According to r2SCAN+U+rVV10, Mo2Cs3Br9 (space group P63/mmc, no. 194) has a maximum phonon frequency of 254 cm^-1, a highest long-wavelength LO phonon frequency ωLO of 253 cm^-1, an average phonon frequency ⟨ω⟩ of 104 cm^-1, an equivalent Debye temperature for the first phonon frequency moment of 200 K, a maximum phonon gap of 43 cm^-1 and a zero-point vibrational energy (ZPVE) of 19.4 meV atom⁻¹. According to r2SCAN, the IrVGe(100) surface (space group F-43m, no. 216) (top layer a half layer of Ir, then VGe) has an outward relaxation of surface Ir atoms relative to the slab center of -0.30 Å. At the r2SCAN+rVV10 level, Pnnm RuP2(010) on Pnma Sr2Sn(001) shows a work of interfacial separation of 1.41 J m⁻², a d_min (film–substrate) of 2.77 Å and an interface dipole of 2.61 eV. At the r2SCAN + SOC level, mobile electrons in SnZrTe (space group P4/nmm, no. 129) (remark: The undoped crystal's own electrons and holes change the coefficient by 10 μV/K or more up to 10²¹ per cm³ at 300 K, up to 10²¹ at 600 K and up to 10²¹ at 900 K, and the second set's often at heavier doping and lower temperature too. Those values, of which some even have their sign reversed, hang on the overlap, and on giving electrons and holes the same relaxation time. r2SCAN can close a real gap. HSE06 gives these bands no gap) shows a maximum power factor per unit relaxation time (PF/τ) at 300 K of 24 ×10¹⁰ W/(m K² s).